DFT results

At the DFT-r2SCAN level, Ba2AlRuO6 in Fm-3m shows a nearest neighbours (Al–O) of 1.96 Å, a nearest neighbours (Ru–O) of 1.99 Å and a nearest neighbours (Ba–O) of 2.79 Å.

At the DFT-r2SCAN level, Sc3Co2Zn9 in Immm shows a nearest neighbours (Zn–Zn) of 2.45 Å, a nearest neighbours (Co–Zn) of 2.48 Å, a nearest neighbours (Sc–Co) of 2.69 Å and a nearest neighbours (Sc–Zn) of 2.86 Å.

According to DFT-r2SCAN, Pd2GaAl in P21 has a nearest neighbours (Pd–Al) of 2.54 Å and a nearest neighbours (Pd–Ga) of 2.55 Å.

According to r2SCAN+U, Ba2Nd2Cu2Ti2O11 in P4/mmm has a nearest neighbours (Ti–O) of 1.85 Å, a nearest neighbours (Cu–O) of 1.97 Å, a nearest neighbours (Nd–O) of 2.48 Å and a nearest neighbours (Ba–O) of 2.79 Å.

According to r2SCAN+rVV10, Mn2VSe3 in P21/m has a nearest neighbours (Mn–Se) of 2.48 Å and a nearest neighbours (V–Se) of 2.58 Å.

According to DFT-r2SCAN, Zr2NbGe2 in P4/mbm has a nearest neighbours (Ge–Ge) of 2.56 Å, a nearest neighbours (Zr–Ge) of 2.71 Å and a nearest neighbours (Nb–Ge) of 2.74 Å.

According to DFT-r2SCAN, MgMnCu4Ga2 in P4/mmm has a nearest neighbours (Cu–Ga) of 2.56 Å, a nearest neighbours (Mn–Cu) of 2.56 Å and a nearest neighbours (Mg–Cu) of 2.62 Å.

According to DFT-r2SCAN, EuAu5 in P6/mmm has a nearest neighbours (Au–Au) of 2.80 Å and a nearest neighbours (Eu–Au) of 3.23 Å.

At the DFT-r2SCAN level, Ti6IrGa in Pm-3 shows a nearest neighbours (Ti–Ti) of 2.51 Å, a nearest neighbours (Ti–Ir) of 2.81 Å and a nearest neighbours (Ti–Ga) of 2.82 Å.

According to DFT-r2SCAN, SrZn(OH)4·H2O in P-1 has a nearest neighbours (O–H) of 0.96 Å, a nearest neighbours (Zn–O) of 1.93 Å and a nearest neighbours (Sr–O) of 2.53 Å.

At the DFT-r2SCAN level, Sm2InGe2 in P4/mbm shows a nearest neighbours (Ge–Ge) of 2.51 Å, a nearest neighbours (In–Ge) of 2.98 Å and a nearest neighbours (Sm–Ge) of 3.02 Å.

At the DFT-r2SCAN level, HfZrBi in Pnma shows a nearest neighbours (Hf–Bi) of 2.96 Å and a nearest neighbours (Zr–Bi) of 3.06 Å.